Computed values

Compound; Symmetry; Case; Functional; Remark; Maximum zone-center phonon frequency (no LO-TO splitting) [cm^-1]
AgSn2TeS3; R-3m; -; r2SCAN+rVV10; "has imaginary modes; without LO-TO splitting"; 318
TlSbF4; C2; (001) biaxial strain, ε = +2%; MACE-MPA-0 (machine-learned potential); without LO-TO splitting; 494
Ti2NiAs (titanium nickel arsenide); P21/m; -; GGA-PBEsol; without LO-TO splitting; 295
SbS2; C2; fixed AsS2 cell; r2SCAN+D3(BJ); without LO-TO splitting; 505
Ba2CuH6 (barium copper hydride); I4/mmm; -; SevenNet-0 (machine-learned potential); without LO-TO splitting; 1367
δ′-dititanium nitride; -; -; r²SCAN; without LO-TO splitting; 632
GaAlWO6 (gallium aluminum tungsten oxide); P-31c; -; BEEF-vdW; without LO-TO splitting; 786
NaAcSbH; P-6m2; -1% uniaxial strain along [0001]; HSE; without LO-TO splitting; 885
In3Ga3P4Sb2; P3m1; -; GGA-PBEsol; without LO-TO splitting; 354
Ag2Sb2MnS6; C2/m; -; GGA-PBEsol; without LO-TO splitting; 292
Y3AlN4 (yttrium aluminum nitride); R3m; fixed In3AlN4 cell; GGA-PBEsol; without LO-TO splitting; 837
PdGeSe3; C2/m; -; r2SCAN+rVV10; without LO-TO splitting; 312